DFT results

r2SCAN run on hexagonal GeSiSn2 in P6_3mc, no. 186, neutral Ge vacancy defect, 32-atom cell, from the pure elements finished: defect formation enthalpy ΔHf = 0.4 eV
r2SCAN run on hexagonal B3Rh7 in P6_3mc, no. 186, neutral B vacancy defect, B-rich finished: defect formation enthalpy ΔHf = 1.6 eV
PET-MAD-S 1.6 (machine-learned potential) run on trigonal HfPd2PtTe8 in P3m1, no. 156, neutral Te vacancy defect (site 1 of 8), 36-atom cell, from the pure elements finished: defect formation enthalpy ΔHf = 1.0 eV
r2SCAN run on orthorhombic CdPtSi in Pnma, no. 62, neutral Pt vacancy defect, Pt-rich finished: defect formation enthalpy ΔHf = 2.4 eV
r2SCAN run on tetragonal Ga2O6Sr3 in I4/mmm, no. 139, neutral O vacancy defect, O-rich finished: defect formation enthalpy ΔHf = 4.7 eV
HSE06 run on tetragonal C2CrN2Ti3 in P4mm, no. 99, neutral N vacancy defect (next to 4 Cr and 2 Ti), 32-atom cell, from the pure elements (remark: doubtful: it includes the strain energy of another functional's geometry) finished: defect formation enthalpy ΔHf = 1.8 eV
r2SCAN+rVV10 run on rhombohedral BiSb3Te6 in R3m, no. 160, neutral Sb vacancy defect, site 3a at 0 0 0.5, Sb-rich finished: defect formation enthalpy ΔHf = 0.8 eV
r2SCAN run on tetragonal AlCuSe4Zn2 in I-42m, no. 121, neutral Zn vacancy defect, Zn-rich finished: defect formation enthalpy ΔHf = 2.4 eV